Simulation summary

r2SCAN+rVV10 gives CdH₂SeBr₂ in Cmc2₁ an average Bader charge of Cd of 1.01 e, an average Bader charge of H of 0.00 e, an average Bader charge of Se of 0.15 e and an average Bader charge of Br of -0.58 e.
r2SCAN meta-GGA predicts that PbHg2O4 in C2/m has an average Bader charge of Pb of 2.12 e, an average Bader charge of Hg of 0.98 e and an average Bader charge of O of -1.02 e.
r2SCAN+rVV10 gives Ba₂FeAs₂ in Ibam an average Bader charge of Ba of 1.28 e, an average Bader charge of Fe of 0.53 e and an average Bader charge of As of -1.54 e.
r2SCAN meta-GGA gives Dy₂OSeF₂ in P6₃/m an average Bader charge of Dy of 2.18 e, an average Bader charge of O of -1.39 e, an average Bader charge of Se of -1.32 e and an average Bader charge of F of -0.82 e.
r2SCAN meta-GGA predicts that Hf₂PdH₂ in I4/mmm has an average Bader charge of Hf of 1.60 e, an average Bader charge of Pd of -1.67 e and an average Bader charge of H of -0.76 e.
r2SCAN+U gives NiSe₂O₅ in C2/c an average Bader charge of Ni of 1.43 e, an average Bader charge of Se of 2.09 e and an average Bader charge of O of -1.12 e.
r2SCAN meta-GGA predicts that V₂CrSi in Ama2 has an average Bader charge of V of 0.63 e, an average Bader charge of Cr of 0.02 e and an average Bader charge of Si of -1.28 e.
r2SCAN+rVV10 predicts that Tl₂TeOF₄ in Cmcm has an average Bader charge of Tl of 0.88 e, an average Bader charge of Te of 2.57 e, an average Bader charge of O of -1.20 e and an average Bader charge of F of -0.78 e.
r2SCAN meta-GGA gives NbCrB4 in Immm an average Bader charge of Nb of 1.49 e, an average Bader charge of Cr of 1.09 e and an average Bader charge of B of -0.65 e.
r2SCAN+rVV10 gives C₃₂H₂₈Ag₂F₂N₂O₄ in P1̄ an average Bader charge of Ag of 0.64 e, an average Bader charge of C of 0.19 e, an average Bader charge of O of -1.23 e, an average Bader charge of N of -1.25 e, an average Bader charge of H of 0.05 e and an average Bader charge of F of -0.70 e.
r2SCAN meta-GGA predicts that Ti₉C₂N₄ in P3̄c1 has an average Bader charge of Ti of 1.35 e, an average Bader charge of C of -2.20 e and an average Bader charge of N of -1.93 e.
r2SCAN meta-GGA gives Y₆RhSe₅ in C2/m an average Bader charge of Y of 1.73 e, an average Bader charge of Rh of -2.65 e and an average Bader charge of Se of -1.54 e.
r2SCAN meta-GGA gives FrLi5(BO3)2 in C2/c an average Bader charge of Fr of 0.86 e, an average Bader charge of Li of 0.89 e, an average Bader charge of B of 2.40 e and an average Bader charge of O of -1.68 e.
r2SCAN meta-GGA predicts that Ru3CuAl4 in Pmmm has an average Bader charge of Ru of -2.40 e, an average Bader charge of Cu of -0.83 e and an average Bader charge of Al of 2.00 e.
r2SCAN+rVV10 gives Sr₅Ca₂Bi₅ in C2/m an average Bader charge of Sr of 1.38 e, an average Bader charge of Ca of 1.39 e and an average Bader charge of Bi of -1.94 e.
r2SCAN meta-GGA predicts that Rh2ZnAl8 in C2/m has an average Bader charge of Zn of -1.18 e.